Calculated properties

Within r2SCAN+rVV10 with HSE06 band edges, Fm-3m Li2O (111) deposited on I4/mmm Bi2O2Se (112) is found to have a valence offset (film less substrate) of -0.87 eV.
Within r2SCAN+rVV10 with HSE06 band edges, R-3 MgTiO3 (10-14) deposited on Ia-3 Lu2O3 (110) is found to have a valence offset (film less substrate) of -0.933 eV and a conduction offset (film less substrate) of -1.38 eV.
Within r2SCAN+rVV10 with HSE06 band edges, Pnma SrV2O6 (001) deposited on Pca2_1 HfO2 (110) is found to have a valence offset (film less substrate) of -0.67 eV and a conduction offset (film less substrate) of -2.51 eV.
Within r2SCAN+rVV10 with HSE06 band edges, P-4m2 AlInAs2 (100) [zincblende (110)] deposited on F-43m CuBr (110) (remark: not checked against measurements) is found to have a valence offset (film less substrate) of 0.79 eV and a conduction offset (film less substrate) of 0.01 eV.
Within r2SCAN+rVV10 with HSE06 band edges, P6_3/mmc BN (0001) deposited on I-42d ZnGeP2 (110) is found to have a valence offset (film less substrate) of -1.25 eV and a conduction offset (film less substrate) of 2.40 eV.
I4/mmm Bi2O2Te (112) deposited on P6_3mc InN (10-10) was studied in r2SCAN+rVV10 with HSE06 band edges, where its valence offset (film less substrate) equals 1.24 eV.
P6_3mc BeO (10-10) deposited on P-3m1 SrMg2As2 (10-11) was studied in r2SCAN+rVV10 with HSE06 band edges, where its valence offset (film less substrate) equals -4.51 eV and its conduction offset (film less substrate) equals 3.23 eV.
Within r2SCAN+rVV10 with HSE06 band edges, I41/a CaWO4(001) on R-3m Bi2Te2Se(0001) is found to have a valence offset (film less substrate) of -3.00 eV.
P4/nmm WO3(001) on R-3m Bi2Te3(0001) was studied in r2SCAN+rVV10 with HSE06 band edges, where its valence offset (film less substrate) equals -2.31 eV.
Within r2SCAN+rVV10 with HSE06 band edges, P6_3cm YInO3 (10-10) deposited on Fm-3m SrSe (100) is found to have a valence offset (film less substrate) of -1.65 eV and a conduction offset (film less substrate) of -1.02 eV.
P63/mmc BN(0001) on P4/nmm Ba2OTe(001) was studied in r2SCAN+rVV10 with HSE06 band edges, where its valence offset (film less substrate) equals -2.61 eV and its conduction offset (film less substrate) equals 0.49 eV.
Fm-3m Cs2ZrCl6 (110) deposited on Fm-3m PbSe (110) was studied in r2SCAN+rVV10 with HSE06 band edges, where its valence offset (film less substrate) equals -3.64 eV and its conduction offset (film less substrate) equals 0.968 eV.
R-3m Bi2Se3 (0001) deposited on Cmc2_1 ZrGeTe4 (010) was studied in r2SCAN+rVV10 with HSE06 band edges, where its valence offset (film less substrate) equals -0.908 eV and its conduction offset (film less substrate) equals -1.32 eV.
Fm-3m RbCl (100) deposited on P-42_1m AgYTe2 (001), lattice match 2 was studied in r2SCAN+rVV10 with HSE06 band edges, where its valence offset (film less substrate) equals -3.24 eV and its conduction offset (film less substrate) equals 1.62 eV.
Pm-3m KMgF3 (100) deposited on P-4m2 Ga2AsP (001) [zincblende (100)] was studied in r2SCAN+rVV10 with HSE06 band edges, where its valence offset (film less substrate) equals -4.87 eV and its conduction offset (film less substrate) equals 3.17 eV.
Within r2SCAN+rVV10 with HSE06 band edges, F-43m AlP (110) deposited on Fm-3m RbCl (100) is found to have a valence offset (film less substrate) of 2.49 eV and a conduction offset (film less substrate) of -1.54 eV.